Computed values

When spinel CdIn2O4 in Fd-3m is calculated with DFT-PBE, the cell volume (Z = 8) is 809.1 Å³ and the volume per atom is 14.45 Å³.
We ran DFT-PBEsol on NaLiTe in Pnma and found that its unit cell volume is 286.8 Å³, its number of formula units Z is 4 and its volume per atom is 23.90 Å³.
When ScPdSi in #62 is calculated with DFT-r2SCAN, the unit cell volume is 198.4 Å³, the number of atoms in the cell is 12 and the volume per atom is 16.53 Å³.
When PbHg3Se2Te2 in Pm is calculated with SevenNet-l3i5 (machine-learned potential), the cell volume V is 580.2 Å³ and the number of formula units Z is 2.
We ran r²SCAN+rVV10 on TiOsP<sub>2</sub> in #11 and found that its cell volume V (Z = 2) is 117.4 Å³.
We ran DFT-r2SCAN on MgNiAl<sub>2</sub> in #63 and found that its conventional cell volume (Z = 4) is 248.8 Å³.
When Pb<sub>2</sub>ZnO<sub>2</sub>Cl<sub>2</sub> in #12 is calculated with r²SCAN+rVV10, the cell volume is 276.3 Å³, the number of atoms in the cell is 14 and the volume per atom is 19.74 Å³.
We ran DFT-r2SCAN on Cu<sub>2</sub>AlInSe<sub>4</sub> in #82 and found that its unit cell volume is 368.9 Å³ and its number of formula units Z is 2.